First-principles data

1. tetragonal ScNiO3 (P4mm): MACE-MPA-0 (machine-learned potential) (remark: doubtful: it relaxed to a cell whose proportions differ from the given one's by over 8%) unit-cell volume (5 atoms) 59.45 Å³
2. SrMg2N2 (P-3m1): HSEsol unit-cell volume 69.80 Å³, number of formula units Z 1
3. Bi2O2Se (I4/mmm): MACE-MPA-0+D3(BJ) (machine-learned potential) unit-cell volume 184.7 Å³, number of formula units Z 2, volume per atom 18.47 Å³
4. tetragonal SnCSi14 (P-42m): GFN1-xTB (tight binding) unit-cell volume 332.4 Å³, number of formula units Z 1
5. monoclinic Ta2W2Ge3Si5 (Pm): PBEsol unit-cell volume 173.5 Å³, number of formula units Z 1, volume per atom 14.46 Å³
6. Ni2Pd5O12 (P2/m): r2SCANh unit-cell volume (19 atoms) 221.3 Å³
7. monoclinic MgAl2Te2S2 (C2): r2SCAN+rVV10 unit-cell volume 376.3 Å³, number of atoms in the cell 14
8. monoclinic K2PuHfS4 (P2/m): r2SCAN unit-cell volume (Z = 1) 197.3 Å³, volume per atom 24.66 Å³
9. orthorhombic MgCd2HgSe4 (Pmm2): MACE-MPA-0 (machine-learned potential) unit-cell volume 237.3 Å³, number of formula units Z 1
10. trigonal Rh3NiGa2 (P-3m1): MACE-MPA-0 (machine-learned potential) unit-cell volume (6 atoms) 81.18 Å³
11. rhombohedral TiBiRu2O6 (R3): PBEsol unit-cell volume (hexagonal axes, 30 atoms) 346.1 Å³
12. tetragonal YCo3Si (I4mm): r2SCAN unit-cell volume 147.1 Å³, number of formula units Z 2, volume per atom 14.71 Å³